[r2SCAN+rVV10] LiThI4 (P-1): volume of the conventional unit cell (12 atoms) = 433.2 Å³